Q: What does PET-OMat-S (machine-learned potential) give for Hg3Zn3Se4Te2 (space group No. 8)?
A: The unit cell volume is 698.4 Å³ and the number of atoms in the cell is 24.

Q: What does GGA-PBEsol give for InAlPSb (space group No. 25)?
A: The cell volume V (8 atoms) is 214.5 Å³.

Q: What does GGA-PBE give for PtCuGa2 (space group P4/mmm)?
A: The volume of the conventional unit cell is 59.89 Å³ and the number of formula units Z is 1.

Task: estimate the r²SCAN result for PdPtCuAg (space group No. 160).
Answer: unit cell volume (hexagonal axes) 177.1 Å³ and number of formula units Z 3

Task: estimate the GGA-PBEsol result for BaTeS3 (space group Pnma).
Answer: cell volume (Z = 4) 537.6 Å³

Q: What does PET-MAD-S 1.6 (machine-learned potential) give for WNbSiN (space group No. 25)?
A: The unit cell volume (Z = 1) is 53.08 Å³.

Q: What does MACE-MPA-0 (machine-learned potential) give for Ba2Pt4GeSb3 (space group No. 115)?
A: The cell volume V (Z = 1) is 239.5 Å³ and the volume per atom is 23.95 Å³.

Task: estimate the GGA-PBEsol result for MnGaIn (space group No. 38).
Answer: unit cell volume (Z = 4) 214.0 Å³

Q: What does r²SCAN give for KFeUS3 (space group No. 63)?
A: The unit-cell volume is 578.6 Å³ and the number of atoms in the cell is 24.

Q: What does PBE+U give for Eu2Ir6Rh6P7 (space group No. 147)?
A: The unit cell volume is 315.2 Å³ and the number of formula units Z is 1.

Task: estimate the r²SCAN result for cubic CsGeI3 (space group Pm-3m) (remark: doubtful: differences from other cells or methods may come from unequal k-meshes, smearings or other settings).
Answer: cell volume V (5 atoms) 211.8 Å³

Q: What does BEEF-vdW give for Ti2Au3 (space group No. 129)?
A: The conventional cell volume is 175.0 Å³ and the number of formula units Z is 2.